Calculated properties

1. LaScSb (I4/mmm): r2SCAN magnetic moment per formula unit 1.81 μB
2. tetragonal lithium manganese(III) oxide (I4₁/amd, No. 141): r²SCAN+U magnetic moment per formula unit 0.00 μB